Formula & Space group & Functional & Maximum ρλ over the transport axes [×10⁻¹⁶ Ω m²] \\
\hline
tetragonal CuNiS2 & P-4m2, no. 115 & r2SCAN & 42.7 \\
La6RuAu5 & Immm & r2SCAN & 19.0 \\
orthorhombic Zn2Sn & Imm2, no. 44 & r2SCAN & 14.6 \\